Computed values

RbAgZrSeS2 (P21/m, No. 11) / r²SCAN+rVV10 / isochoric heat capacity (50 K) 54.0 J/(mol K) / isochoric heat capacity (100 K) 99.0 J/(mol K) / isochoric heat capacity (200 K) 132.0 J/(mol K) / isochoric heat capacity (298 K) 141.0 J/(mol K) / isochoric heat capacity (600 K) 147.6 J/(mol K) / isochoric heat capacity (1000 K) 148.8 J/(mol K)
Co2Rh2NiAg (Amm2, No. 38) / PBEsol+DMFT / electronic heat capacity coefficient γ 89.88 mJ/(mol K²)
VSe2 (R3m, No. 160), at a pressure of 1 GPa / PBEsol+DMFT / electronic heat capacity coefficient γ 14.070 mJ/(mol K²)
MnFePtGa (Imm2) / r2SCAN meta-GGA / energy above hull 128 meV/atom / cohesive energy 4.47 eV/atom / states at Fermi level 0.37 per eV per atom / unenhanced Sommerfeld coefficient 3.44 mJ/(mol K²) / density 11.17 g/cm³ / formation energy with spin-orbit coupling -0.361 eV/atom
LiRuO3 (R3c), (11-20) surface, 7.5 Å film / PBEsol+DMFT / electronic heat capacity coefficient γ 8.450 mJ/(mol K²)
ZrW4O12 (I4/mmm, No. 139) / r2SCAN meta-GGA / energy above hull 118 meV/atom / cohesive energy 6.61 eV/atom / states at Fermi level 0.25 per eV per atom / unenhanced Sommerfeld coefficient 10.2 mJ/(mol K²) / density 8.01 g/cm³ / formation energy with spin-orbit coupling -2.384 eV/atom
Y3Te2Se2 (C2/m, No. 12) / r²SCAN+rVV10 / energy above hull 6 meV/atom / cohesive energy 5.28 eV/atom / states at Fermi level 0.28 per eV per atom / unenhanced Sommerfeld coefficient 4.55 mJ/(mol K²) / density 5.51 g/cm³ / formation energy with spin-orbit coupling -1.924 eV/atom
NbCrSi (P-62m, No. 189) / r2SCAN meta-GGA / energy above hull 13 meV/atom / cohesive energy 5.33 eV/atom / states at Fermi level 0.48 per eV per atom / unenhanced Sommerfeld coefficient 3.42 mJ/(mol K²) / density 6.53 g/cm³ [lab value: density = 6.6 g/cm³ (Fe2P type, direct density measurement)]
CrRh3Zn2 (P4/mmm) / r2SCAN meta-GGA / energy above hull 19 meV/atom / cohesive energy 4.15 eV/atom / states at Fermi level 0.43 per eV per atom / unenhanced Sommerfeld coefficient 6.06 mJ/(mol K²) / density 10.16 g/cm³
MoSi2C3 (P63mc, No. 186) / PBEsol+DMFT / electronic heat capacity coefficient γ 3.084 mJ/(mol K²)
CaVB4 (P6/mmm, No. 191) / r2SCAN meta-GGA / energy above hull 81 meV/atom / cohesive energy 5.77 eV/atom / states at Fermi level 0.39 per eV per atom / unenhanced Sommerfeld coefficient 5.52 mJ/(mol K²) / density 3.86 g/cm³
ordered Mg0.5Cd0.5Se (Pmc21, No. 26) / r²SCAN+rVV10 / isochoric heat capacity (50 K) 18.2 J/(mol K) / isochoric heat capacity (100 K) 32.6 J/(mol K) / isochoric heat capacity (200 K) 43.8 J/(mol K) / isochoric heat capacity (298 K) 47.0 J/(mol K) / isochoric heat capacity (600 K) 49.2 J/(mol K) / isochoric heat capacity (1000 K) 49.6 J/(mol K)
LuIr2 (Fd-3m) / r2SCAN meta-GGA / energy above hull 21 meV/atom / cohesive energy 7.07 eV/atom / states at Fermi level 0.55 per eV per atom / unenhanced Sommerfeld coefficient 3.93 mJ/(mol K²) / density 17.88 g/cm³ / formation energy with spin-orbit coupling -0.893 eV/atom
CaFeRhC2 (I-4m2, No. 119) / r2SCAN meta-GGA / energy above hull 361 meV/atom / cohesive energy 5.36 eV/atom / states at Fermi level 0.28 per eV per atom / unenhanced Sommerfeld coefficient 3.30 mJ/(mol K²) / density 5.69 g/cm³
Zr3Cu8 (Pnma, No. 62) / r2SCAN meta-GGA / energy above hull 0.0 meV/atom / cohesive energy 4.57 eV/atom / states at Fermi level 0.59 per eV per atom / unenhanced Sommerfeld coefficient 15.3 mJ/(mol K²) / density 8.23 g/cm³
Ni8Ir (I4/mmm) / r2SCAN meta-GGA / vibrational entropy (50 K) 12.6 J/(mol K) / vibrational entropy (100 K) 64.8 J/(mol K) / vibrational entropy (200 K) 173.7 J/(mol K) / vibrational entropy (298 K) 252.9 J/(mol K) / vibrational entropy (600 K) 403.2 J/(mol K) / vibrational entropy (1000 K) 516.6 J/(mol K)